HSE06 + spin-orbit coupling run on C12H21N2NaS (P-1, No. 2), conduction electrons (remark: The electrons are so heavy that they may hop rather than move in bands, which the calculation assumes) finished: maximum power factor per unit relaxation time (PF/τ) at 300 K = 1.9 ×10¹⁰ W/(m K² s), maximum power factor per unit relaxation time (PF/τ) at 600 K = 1.7 ×10¹⁰ W/(m K² s), maximum power factor per unit relaxation time (PF/τ) at 900 K = 1.9 ×10¹⁰ W/(m K² s)
r²SCAN + spin-orbit coupling run on Ba2CdUO6 (Fm-3m), electrons (remark: The undoped crystal's own electrons and holes change the coefficient by 10 μV/K or more up to 10¹⁹ per cm³ at 900 K, and the second set's often at heavier doping and lower temperature too. Those values, of which some even have their sign reversed, hang on the gap, and on giving electrons and holes the same relaxation time. r2SCAN usually makes a gap too narrow. HSE06 gives these bands a gap of 3.32 eV; The electrons are so heavy that they may hop rather than move in bands, which the calculation assumes) finished: thermoelectric power (TEP) at 300 K with doping of 1e+18 per cubic centimetre = -807 μV K⁻¹, thermoelectric power (TEP) at 300 K with doping of 1e+19 per cubic centimetre = -609 μV K⁻¹, thermoelectric power (TEP) at 300 K with doping of 1e+20 per cubic centimetre = -410 μV K⁻¹, thermoelectric power (TEP) at 300 K with doping of 1e+21 per cubic centimetre = -205 μV K⁻¹